DFT results

A neodymium dopant on a silver site in tetragonal KAgO (space group I4/mmm, No. 139) was studied in r2SCAN with HSE06 band edges (remark: further charges may be stable), where its emission bandwidth at 300 K for hole capture by a center of charge +1 equals 0.49 eV.
BiHg$_{3}$Se$_{3}$SBr (space group #186) was studied in r2SCAN+rVV10, where its E$_{f}$ equals -0.3 eV per atom.
MnWO4 (space group P2/c) was studied in r2SCAN+U (remark: in its own antiferromagnetic order), where its net spin moment equals 0.0 μB/atom.
FeReO$_{5}$ (space group #85) was studied in r2SCAN+U, where its largest atomic magnetic moment equals 3.77 μB, its μ_0M_s equals 0.00 T and its energy change from FM to the most stable non-FM ordering equals -42 meV per magnetic atom.
Zr6Al2GaN3 (space group C2/m) was studied in DFT (r2SCAN), where its mass per unit volume equals 6.052 g/cm³, its nearest-neighbor distance averaged over all atoms equals 2.439 angstrom, its lattice parameter a equals 5.622 angstrom, its lattice parameter b equals 9.729 angstrom, its lattice constant c equals 7.392 angstrom and its lattice parameter β (conventional cell) equals 104.6 deg.
LaPd$_{2}$Au$_{3}$ (space group #191) was studied in DFT (r2SCAN), where its 5d-projected electron count per La site in the occupied bands equals 1.9, its lanthanum 5d band centre (filled states only, Fermi level at zero) equals -3.30 eV, its 4f-projected electron count per La site in the occupied bands equals 0.2, its lanthanum 4f band centre (filled states only, Fermi level at zero) equals -2.51 eV, its 4d-projected electron count per Pd site in the occupied bands equals 9.4 and its palladium 4d band centre (filled states only, Fermi level at zero) equals -2.84 eV.
Within DFT (r2SCAN), Ni$_{2}$GeP (space group #57) is found to have an interband ε$_{2}$ at 3 eV of 8.9 and an interband ε$_{2}$ at 5 eV of 12.
Ti$_{6}$Mo$_{2}$Zn(001) (space group #12) (top layer Zn, then Ti) was studied in DFT (r2SCAN), where its electron work function equals 4.1 eV.
MnPuCl5 (space group C2/c) was studied in hybrid DFT (HSE06), where its calculated direct gap E$_{g}$^dir equals 3.32 eV.
CuAl$_{2}$O$_{4}$ spinel was studied in PBEsol+D3(BJ), where its net spin moment equals 0.1 μB/atom.
Cs$_{2}$NiFe(CN)$_{6}$ (space group #225) was studied in DFT (r2SCAN), where its quadrupole asymmetry parameter for nitrogen equals 0.00, its magnitude of the N quadrupole coupling constant equals 2.62 MHz and its highest pure quadrupole resonance frequency of nitrogen equals 1.96 MHz.
Within a dielectric-dependent hybrid+SOC, PbHf0.75Sn0.25O3/PbHfO3 on PbHf0.75Sn0.25O3(001) is found to have a valence band offset (PbHf$_{0.75}$Sn$_{0.25}$O$_{3}$ relative to PbHfO$_{3}$) of -0.095 eV, a calculated band gap of PbHf$_{0.75}$Sn$_{0.25}$O$_{3}$ of 3.569 eV and a calculated band gap of PbHfO$_{3}$ of 3.563 eV.
Hf3Pd4Si4 (space group Immm) was studied in HSE12, where its atomic volume equals 16 Å^3/atom.
ScHfFe$_{4}$ (space group #216) was studied in DFT (r2SCAN) (remark: metallic, and in good metals electrons carry most of the heat), where its K/μ equals 1.62, its longitudinal elastic wave velocity (v$_{l}$) equals 5.42 km/s, its S-wave velocity V$_{S}$ equals 3.16 km/s, its average sound velocity equals 3.50 km/s, its Debye temperature equals 428 K and its κ$_{ph}$,min equals 1.1 W/m·K.
VN$_{2}$S$_{6}$ (space group #146) (+1.5% equibiaxial strain in (0001)) was studied in r2SCAN+D3(BJ), where its lattice strain perpendicular to the (0001) planes equals -0.304 %.
Within HLE17, BaCaSbH (space group P63mc) (remark: doubtful) is found to have a direction-averaged hole mass m$_{h}$ (harmonic mean) of 1.581 m_e.
an a-SiO$_{2}$/mostly crystalline HfO$_{2}$ interface with a 50/50 Sc/Y mixed-oxide layer was studied in DFT (r2SCAN) (remark: a learned potential made the glass), where its V$_{t}$ shift equals -0.287 V, its thickness increase equals 2.338 angstrom and its relative energy per cation (crystalline oxide = 0) equals 0.103 eV.
Within hybrid DFT (HSE06), CaTiCu$_{2}$Ge (space group #119) is found to have a C$_{33}$ of 118.7 GPa, a C$_{44}$ of 45.78 GPa, a Poisson's ratio from the Hill-averaged bulk and shear moduli of 0.294, an aggregate compressional wave velocity V$_{P}$ of 5.056 km/s, a transverse sound velocity v$_{t}$ of the polycrystalline aggregate of 2.731 km/s and a Debye temperature derived from elastic moduli of 347.0 K.
The (101) surface of T′-La2CuO4 (space group I4/mmm) was studied in DFT (r2SCAN) (remark: may be polar), where its surface energy γ equals 1.0 J/m2.
Within DFT (r2SCAN), RbAu$_{3}$Si (space group #160) (+1.5% equibiaxial strain in (11$\bar{2}$0)) is found to have an atomic volume of 24 Å^3/atom.
Within DFT (r2SCAN), V$_{2}$CoSi (space group #40) is found to have an avg. Bader charge (V) of 0.72 e, an avg. Bader charge (Co) of -0.55 e and an avg. Bader charge (Si) of -0.89 e.
Within r2SCAN+U+rVV10, MgHg$_{2}$ (space group #164) is found to have a net spin moment of 0.0 μB/atom.
cubic tantalum(110)/monoclinic Y$_{2}$MoO$_{6}$(010) was studied in r2SCAN+rVV10 with HSE06 band edges (remark: this method failed a lab check: a barrier's change between two metals on one substrate), where its n-type barrier height equals 0.368 eV and its p-type barrier height equals 2.96 eV.
Within SevenNet-l3i5 (machine-learned potential), CsRbMnF$_{5}$ (space group #47) (remark: without LO-TO splitting) is found to have a highest Γ-point phonon frequency of 524 cm⁻¹.
LuTc$_{2}$SiC (space group #63) was studied in DFT (r2SCAN), where its mass per unit volume equals 9.32 g/cm³, its E$_{compound}$ − E$_{competing}$ phases equals -11 meV/atom, its cohesive energy equals 6.40 eV per atom and its density of states at the Fermi level equals 0.53 per eV per atom.
Within DFT (r2SCAN), Ti3Pt3Al2 (space group P63/mcm) is found to have a bare Drude plasma energy of 2.71 eV, a lowest volume plasmon energy E$_{p}$ of 16.62 eV, a quasi-static Q$_{LSPR}$ (−ε$_{1}$/ε$_{2}$) at 633 nm of 0.05, an α$_{s}$ (opaque sample) of 41 %, a T$_{vis}$ of a 10 nm film of 20 % and a bandwidth of hyperbolic dispersion of 0.00 eV.
Within DFT (r2SCAN), Li (space group Im-3m) is found to have a net spin moment of 0.0 μB/atom.
Zn$_{3}$P$_{2}$S$_{8}$ (space group #118) (calculated at 300 K) was studied in DFT (r2SCAN), where its lattice heat conductivity equals 4.4 W/m·K, its lattice contribution to thermal conductivity in the isotopically pure limit equals 4.5 W/m·K, its lattice thermal conductivity κ$_{L}$ for 100 nm grains equals 2.4 W/m·K, its thermal diffusivity due to phonons equals 2.7 mm²/s, its constant-volume heat capacity equals 1.66 MJ/(m³ K) and its anharmonic linewidth/frequency (heat-capacity-weighted, %) equals 1.8.
Hf2Zr3Rh2 (space group C2/m) was studied in DFT (r2SCAN), where its real dielectric function ε$_{1}$(633 nm) equals -0.74 and its imaginary part of the relative permittivity at 633 nm equals 22.
Sc$_{2}$MgAu (space group #123) was studied in DFT (r2SCAN), where its volume-normalised absorption cross-section of a small spherical particle in water over 400–700 nm equals 25 μm²/μm³ and its volume-normalised absorption cross-section of a small spherical particle in water over 700–1350 nm equals 7.3 μm²/μm³.
LaCrTeO6 (space group P-31c) (at 600 K) was studied in r2SCAN+U, where its κ$_{L}$ along a equals 4.4 W/m·K, its κ$_{lat}$ (b axis) equals 4.4 W/m·K and its κ$_{lat}$ (c axis) equals 3.1 W/m·K.
ScFeO$_{3}$ (space group #38) (lattice parameters set to TiFeO$_{3}$ values) was studied in SevenNet-0 (machine-learned potential), where its lowest q = 0 optical phonon frequency ν$_{opt}$ (minus sign if imaginary) equals 137.0 cm⁻¹.